Li<sub>4</sub>Zn<sub>3</sub>S<sub>5</sub> (space group P-4m2, no. 115)
functional: r2SCAN
volume of the conventional unit cell: 415.9 Å³
number of formula units Z: 2
volume per atom: 17.33 Å³

ordered W<sub>0.75</sub>Mo<sub>0.25</sub>C (space group Amm2, no. 38)
functional: LDA
volume of the conventional unit cell: 162.7 Å³
number of atoms in the cell: 16

ZrNbMo (space group P4/nmm, no. 129)
functional: r2SCAN+rVV10
volume of the conventional unit cell: 111.5 Å³
number of formula units Z: 2

Li<sub>2</sub>Pt<sub>4</sub>BiAsO<sub>8</sub> (space group P4mm, no. 99)
functional: SevenNet-0 (machine-learned potential)
volume of the conventional unit cell: 211.9 Å³
number of formula units Z: 1

Na<sub>3</sub>BiS<sub>4</sub> (space group I-42m, no. 121)
functional: r2SCAN+SOC
volume of the conventional unit cell (Z = 2): 474.6 Å³
volume per atom: 29.66 Å³

MoSi2-type Hf<sub>2</sub>Cu
functional: r2SCAN
volume of the conventional unit cell: 111.2 Å³
number of formula units Z: 2

RbCu3PdO6 (space group P-3m1)
functional: r2SCAN
volume of the conventional unit cell (11 atoms): 199.0 Å³
volume per atom: 18.09 Å³

CdPbSSe (space group R3m, no. 160)
functional: PET-OMat-S+D3(BJ) (machine-learned potential)
volume of the conventional unit cell (hexagonal axes, 12 atoms): 378.2 Å³
volume per atom: 31.51 Å³

PbSi<sub>4</sub>O<sub>9</sub> (space group C2, no. 5)
functional: MACE-MPA-0 (machine-learned potential)
volume of the conventional unit cell: 321.1 Å³
number of atoms in the cell: 28

HfNb<sub>2</sub>B<sub>4</sub> (space group Immm, no. 71)
functional: r2SCAN
volume of the conventional unit cell (14 atoms): 150.5 Å³

SiGe<sub>3</sub>O<sub>8</sub> (space group Immm, no. 71)
functional: PBEsol
volume of the conventional unit cell: 216.5 Å³
number of formula units Z: 2

LiMgCd4Zn5InS12 (space group P2/m)
functional: r2SCAN+rVV10
volume of the conventional unit cell: 1055 Å³
number of atoms in the cell: 48
volume per atom: 21.97 Å³

Ba2SrWO6 (space group R-3)
functional: MACE-MPA-0 (machine-learned potential)
volume of the conventional unit cell (hexagonal axes): 497.5 Å³
number of formula units Z: 3

Rb<sub>2</sub>CdU<sub>2</sub>Te<sub>6</sub> (space group C2/m, no. 12)
functional: r2SCAN+rVV10
volume of the conventional unit cell: 866.4 Å³
number of formula units Z: 2

Ga2SSeTe (space group Cc, no. 9)
functional: PBEsol
volume of the conventional unit cell (20 atoms): 522.4 Å³
volume per atom: 26.12 Å³

GeSe2 (space group C222)
functional: PBEsol+D3(BJ)
volume of the conventional unit cell: 142.1 Å³
number of formula units Z: 2